First-principles data

Pd6MnO8 (space group Fm-3m, cubic)
functional: SCAN
remark: another spin order may be lower
net moment: 2.79 μB/formula unit